{"formula": "Ge2BiSbSe5", "sg": "Cm", "case": "-1% uniaxial strain along [100]", "xc": "r2SCAN meta-GGA", "largest Se–ligand distance in the first coordination shell [Å]": 3.475}